Calculations on Fe2Pt2PdMn3 (space group C2/m) with HSE06 hybrid DFT yield a density of states within about 0.4 eV of the Fermi level of 0.280 states/eV per atom, a spin polarisation near the Fermi level of -31.32 % and a largest spin moment on one atom of 4.159 μB.
Calculations on holes in ZrOSe (space group P213) with r²SCAN + spin-orbit coupling yield a Seebeck coefficient at 600 K (doping 1e+18 per cm³) of 616 μV/K, a Seebeck coefficient at 600 K (doping 1e+19 per cm³) of 419 μV/K, a Seebeck coefficient at 600 K (doping 1e+20 per cm³) of 228 μV/K and a Seebeck coefficient at 600 K (doping 1e+21 per cm³) of 85 μV/K.